DFT results

Within Boltzmann equation in r2SCAN+rVV10, BaCuCl3 in Cmcm (temperature: 300) is found to have a mean fractional phonon linewidth at room temperature from r²SCAN Boltzmann transport calculations of 9.40 %.